{"formula": "Ni2ZrAl", "sg": "Fm-3m", "xc": "r2SCAN", "resistivity at 300 K of a square wire 8 nm wide in r2SCAN [μΩ cm]": 63.7}
{"formula": "Ta2ZrC3", "sg": "P-3m1", "xc": "r2SCAN", "resistivity at 300 K of a square wire 8 nm wide in r2SCAN [μΩ cm]": 34.2}
{"formula": "Hf3B2C2", "sg": "R-3m", "xc": "r2SCAN", "resistivity at 300 K of a square wire 8 nm wide in r2SCAN [μΩ cm]": 41.2}